DFT results

| crystal | symmetry | theory | remark | result |
|---|---|---|---|---|
| tetragonal BaMn4O6 | P-4m2, no. 115 | PBE+U | another spin order may be lower | net moment 0.53 μB/formula unit |
| orthorhombic Na3V4O8 | Pmmn, no. 59 | PBE+U | another spin order may be lower | net moment per formula unit 7.01 μB |
| tetragonal La4Co | I4_1/amd, no. 141 | r2SCAN+rVV10 | - | total spin moment 0.00 μB per formula unit |
| tetragonal NbNi2B2 | I4/mmm, no. 139 | r2SCAN | the magnetic order is undecided | magnetic moment 0.00 μB per formula unit |
| hexagonal FeCo2Ni | P-6m2, no. 187 | WC | another spin order may be lower | magnetic moment 6.29 μB/formula unit |
| Sc2HfNbSi2 | P-4m2 | r2SCAN | the magnetic order is undecided | total magnetic moment 0.34 μB per formula unit |
| Te3I | R-3m | r2SCAN+rVV10 | - | total magnetic moment 0.00 μB per formula unit |
| rhombohedral bismuth iron oxide | R3c, no. 161 | PBE+D3 | in its own antiferromagnetic order | magnetic moment 0.00 μB/formula unit |